compound	symmetry	case	theory	calculated Eg [eV]
BaO6SrTc2	P63/mmc	-	HSE06 hybrid DFT	2.80
BaV2O6·H2O	P212121	structure from r2SCAN relaxation	HSE06 with spin-orbit coupling	4.73